Calculated properties

Crystal	Symmetry	Method	Remark	Result
CdAsSe3	R-3	rVV10	-	unit cell volume (hexagonal axes, 30 atoms) 797.4 Å³
Sr2CrSbO6	Fm-3m	r2SCAN+rVV10	-	unit cell volume 485.6 Å³; number of formula units Z 4
Ag2NiO2	R-3m	HSE06	doubtful: it relaxed to a cell whose proportions differ from the given one's by over 8%	unit cell volume (hexagonal axes) 180.0 Å³; number of formula units Z 3
Ga2AlB2As5	Cm	PBEsol	-	unit cell volume (Z = 2) 376.4 Å³
NbMoWPt2Si6	Cm	r2SCAN	-	unit cell volume (22 atoms) 318.2 Å³
TiHfCP	P4/mmm	PBEsol	-	unit cell volume (Z = 1) 55.84 Å³
NpSe3	P21/m	r2SCAN+rVV10	-	unit cell volume (8 atoms) 216.6 Å³
Sr2ZrReO6	Pmc21	r2SCAN	-	unit cell volume (Z = 4) 526.8 Å³; volume per atom 13.17 Å³
SnS	Pmn21	rev-vdW-DF2	-	unit cell volume 99.03 Å³; number of atoms in the cell 4
Cu3Al5	Pm	PBE	-	unit cell volume 115.9 Å³; number of atoms in the cell 8
Ta4Se5S3	Cm	r2SCAN+D3(BJ)	-	unit cell volume 516.3 Å³; number of formula units Z 2
YSc2N3	P-3m1	PBEsol	-	unit cell volume 73.22 Å³; number of formula units Z 1
Ni6RhIr	P-6m2	r2SCAN	-	unit cell volume (Z = 1) 92.48 Å³; volume per atom 11.56 Å³
Ta3W2Mo	Cmmm	PET-OMat-S (machine-learned potential)	-	unit cell volume (24 atoms) 408.0 Å³
ScTaPd6	P4/mmm	PET-OMat-S (machine-learned potential)	-	unit cell volume (8 atoms) 126.2 Å³; volume per atom 15.78 Å³
eta-AuSn4	Ccce	mBEEF	-	unit cell volume (20 atoms) 499.6 Å³
KLaTc2O6	Cmmm	HSE06	-	unit cell volume 492.4 Å³; number of atoms in the cell 40
Ni4MgGe	P-6m2	PBEsol	-	unit cell volume 70.39 Å³; number of atoms in the cell 6
rutile NbO2	P42/mnm	r2SCAN	-	unit cell volume 70.62 Å³; number of atoms in the cell 6
delta-NbNi3	-	HSE06	-	unit cell volume 95.51 Å³; number of atoms in the cell 8
CsRbFe2O4	I-4	r2SCAN	-	unit cell volume 281.8 Å³; number of formula units Z 2
Ge3Si3N8	P-6	PET-OMAD-S (machine-learned potential)	-	unit cell volume (14 atoms) 159.3 Å³
La4Y4Sc	I4/mmm	MACE-MPA-0 (machine-learned potential)	-	unit cell volume 611.8 Å³; number of atoms in the cell 18
K2Si2S5	C2/c	r2SCAN+rVV10	-	unit cell volume 1827 Å³; number of formula units Z 8; volume per atom 25.38 Å³